r2SCAN+rVV10 with HSE06 band edges run on R3m BaTiO3(11-20) on P213 ZrOS(110) finished: valence band offset (BaTiO3 relative to ZrOS) = -2.05 eV, conduction band offset (BaTiO3 relative to ZrOS) = -1.86 eV
r²SCAN run on V5Ni (space group Cmmm) finished: shortest V–V distance = 2.50 Å, nearest-neighbour V–Ni distance = 2.53 Å
PBE0 run on RbTiO(AsO4) (space group Pna21) finished: theoretical band gap = 5.8 eV
r2SCAN+rVV10 run on Ga4BiSb2Te (space group I-42m) finished: plasma frequency ω_p = 3.48 eV, root-mean-square Fermi velocity = 6.40 ×10⁵ m/s, ρ_0 × λ = 28.6 ×10⁻¹⁶ Ω m², lowest Drude plasma frequency = 3.08 eV, largest principal plasma frequency = 3.67 eV, ρλ product along the best axis = 26.9 ×10⁻¹⁶ Ω m²
r2SCAN+rVV10 run on Fm-3m Pt(110) on a Pm-3m Ca3BiN(110) substrate finished: shortest interfacial contact distance = 2.17 Å
r²SCAN run on V6FeIn (space group Pm-3) finished: local magnetic moment on V = 0.38 μB, local magnetic moment on Fe = -2.18 μB
r2SCAN with HSE06 band edges run on BaTiO3 (space group C2221), C on O's site, site 8c at 0.0 0.16 0.92 finished: number of unpaired electrons (q = +4) = 0.00, number of unpaired electrons (q = +2) = 0.00, number of unpaired electrons (q = +1) = 1, number of unpaired electrons (q = 0) = 0.00, number of unpaired electrons (q = -2) = 0.00
r²SCAN run on YCdZn (space group P-62m) finished: DOS at the Fermi level = 0.58 per eV per atom
r2SCAN+U run on Pu6VO12 (space group P-1) finished: V-projected spin moment magnitude from a calculation with spin-orbit coupling = 1.60 μB, net spin magnetic moment including spin–orbit interaction = 28.08 μB per formula unit
r²SCAN run on La3WO6(BO3) (space group P6_3), (11-21) surface, top layer O, then O2B and, on the other side, top layer O, then 3 O finished: mean surface energy γ = 0.90 J/m^2, isotropic part of the mean tensile surface stress = 1.2 N/m
r2SCAN+rVV10 run on Fm-3m Pt(111) on a Pm-3m NbRh3(111) substrate finished: ideal work of separation = 5.06 J/m^2, shortest interfacial contact distance = 2.74 Å, contact potential across the interface = 0.828 eV
r²SCAN run on YFeCuGe2 (space group I-4m2) finished: density = 6.99 g/cm3
rVV10 run on Ge4SSe3 (space group P2_1/m) finished: reciprocal of the direction-averaged inverse hole effective mass = 0.505 m0, Hill-averaged shear modulus G_H = 15.31 GPa, E_VRH = 38.96 GPa, Poisson's ratio ν_H in the Hill approximation = 0.272
r²SCAN run on Sc4CNS2 (space group P-3m1) finished: second-order elastic constant C11 = 272 GPa, second-order elastic constant C12 = 75.0 GPa, second-order elastic constant C13 = 70.8 GPa, second-order elastic constant C33 = 287 GPa, second-order elastic constant C44 = 104 GPa, second-order elastic constant C14 = -4.0 GPa
r²SCAN run on W3Rh (space group Pm-3n) finished: mean atomic volume = 15 Å³/atom
HSE run on bixbyite In2O3, O_{i} finished: total magnetic moment in charge state +2 = 0 μB, total magnetic moment in charge state +1 = 1 μB, total magnetic moment in charge state 0 = 0 μB, total magnetic moment in charge state -2 = 0 μB